First-principles data

- RbInTe2 (I4/mcm): PET-MAD-S 1.6 (machine-learned potential) unit cell volume (16 atoms) 594.4 Å³, volume per atom 37.15 Å³
- YPd2Sn (Fm-3m): optB88-vdW unit cell volume (16 atoms) 319.0 Å³
- Al2AgNi3Ti6 (I4mm): MACE-MPA-0 (machine-learned potential) cell volume 359.8 Å³, number of atoms in the cell 24
- V2CuO6 (P-1): r2SCAN+U+rVV10 volume of the unit cell 407.5 Å³, number of formula units Z 4